First-principles data

Calculations on MgZn2 (space group Cmcm) with DFT-PBEsol (remark: doubtful: the cell and its end members may not have kept one structure) yield a ΔE_mix vs. P63/mmc Zn and P63/mmc Mg of -54.34 meV per atom.